Computed values

r2SCAN meta-GGA run on I5 La4 Os1 [C2/m, #12] finished: total magnetic moment per formula unit = 0.00 μ_B
r2SCAN meta-GGA run on In1 Ir1 La1 [P6̄2m, #189] finished: total magnetic moment per formula unit = 0.00 μ_B
r2SCAN meta-GGA run on Lu1 S3 Se10 Te23 V18 [Pm, #6] finished: total magnetic moment per formula unit = 25.48 μ_B
r²SCAN+U run on Cl1 Cr1 O4 Tc1 [P1̄, #2] finished: total magnetic moment per formula unit = 0.00 μ_B
optB88-vdW run on PbMnCl6 [Pmma] (remark: another spin order may be lower) finished: total magnetic moment per formula unit = 3.89 μ_B
r²SCAN+rVV10 run on Ca3MgSnTe5 [P3m1] finished: total magnetic moment per formula unit = 0.00 μ_B
HSE06 hybrid DFT run on SrCaSi [Pnma] finished: total magnetic moment per formula unit = 0.00 μ_B
r²SCAN+rVV10 run on Cu2Mo2S5 [P312] finished: total magnetic moment per formula unit = 0.00 μ_B
r2SCAN meta-GGA run on Hf1 N3 Ni1 Y1 [Imm2, #44] finished: total magnetic moment per formula unit = 0.00 μ_B
r²SCAN+rVV10 run on La3 Pa1 Rb3 Se8 [R3̄m, #166] finished: total magnetic moment per formula unit = 0.00 μ_B
r2SCAN meta-GGA run on Ba2 Ca3 N6 Si2 [C2/c, #15] finished: total magnetic moment per formula unit = 0.00 μ_B
DFT (PBEsol) run on low-temperature phase MnBi finished: total magnetic moment per formula unit = 3.37 μ_B
r2SCAN meta-GGA run on Ni2 O6 Pd1 Rh1 [R3, #146] (remark: another spin order may be lower) finished: total magnetic moment per formula unit = 3.0 μ_B
r2SCAN meta-GGA run on K4RhO5 [I4] finished: total magnetic moment per formula unit = 0.00 μ_B
DFT (PBEsol) run on Ag1 Al2 Co4 Cu1 [Cmmm, #65] (remark: another spin order may be lower) finished: total magnetic moment per formula unit = 4.13 μ_B
r²SCAN+U run on double perovskite La₂NiTiO₆ finished: total magnetic moment per formula unit = 0.00 μ_B